DFT results

Task: estimate the DFT (PBE) result for Pb2C (Imma, orthorhombic).
Answer: unit-cell volume 305.7 Å³, number of formula units Z 4 and volume per atom 25.48 Å³